| compound | space group | theory | result |
|---|---|---|---|
| Ti3GeO | Cmcm | DFT (r2SCAN) | Drude plasma energy 2.9 eV; vF,rms 0.30 ×10⁶ m/s; ħω_ln 26 meV; coupling-weighted RMS phonon energy 33 meV; λ⟨(ħω)²⟩ 480 meV²; λ-weighted median phonon energy 28 meV |
| K₅LiGe₂O₇ | No. 14 | hybrid DFT (HSE06) | theoretical direct gap Eg^dir 5.02 eV; theoretical band gap with SOC 5.01 eV |
| Na4Se3S | P3m1 | PET-OMat-S (machine-learned potential) | volume 25.2 Å^3/atom |
| BaSbO3 | C2/m | DFT (PBEsol) | volume 15.1 Å^3/atom |
| TbMgNi | No. 63 | DFT (r2SCAN) | Tb-5d N(EF) per eV per Tb atom 0.81; Ni-3d N(EF) per eV per Ni atom 0.47 |
| AgInGeSe₄ | No. 82 | r²SCAN and r²SCAN+rVV10 | εs 10.0 |
| Sr(101̄1) [P6₃/mmc] deposited on CaO(100) [Fm3̄m] | - | r²SCAN+rVV10 | shortest distance across the interface 2.58 Å; interfacial dipole shift 1.79 eV |
| NaTlS₂ | No. 166 | DFT (r2SCAN) | centroid of the Na-projected phonon DOS 145 cm-1; centroid of the Tl-projected phonon DOS 74 cm-1; centroid of the S-projected phonon DOS 193 cm-1 |